Calculated properties

sodium diselenide (P6₃/mmc); HSE06 hybrid DFT; calculated bandgap energy: 1.4 eV
NbRu₆Al₅ (Cmmm); r2SCAN meta-GGA; CIE 1976 lightness: 68; a* value: -2; b* (CIELAB color): -9; colour coordinate C* (CIELAB): 9
Cu₃Au (P6₃/mmc); r2SCAN meta-GGA; ρ × λ (worst axis): 9.15 ×10⁻¹⁶ Ω m²
CaCuMg6O8 (P4/mmm); r2SCAN meta-GGA; shortest Mg–O distance: 2.00 Å; shortest Cu–O distance: 2.12 Å; shortest Ca–O distance: 2.16 Å